Compound  Space group  Functional  Distance from the electrons' edge to the other spin's [eV]  Electrons' distance to the next band at their edge [eV]  Holes' least distance to the next band, among the states near their edge [eV]  Hole mass in the lightest direction [mₑ]  Hole mass in the heaviest direction [mₑ]  Distance from the holes' edge to the other spin's [eV]
Al2GaN3  Cm  a calculation of effective masses (r²SCAN on HSE06's structure, without spin-orbit coupling)  0.00  1.90  0.00  1.49  3.04  0.00